[r2SCAN meta-GGA] Zn2TiO4 [P4322]: volume of the conventional unit cell = 301.6 Å³, number of formula units Z = 4, volume per atom = 10.77 Å³
[r2SCAN+rVV10] Ga32As31 [P-43m]: conventional cell volume = 1424 Å³, number of atoms in the cell = 63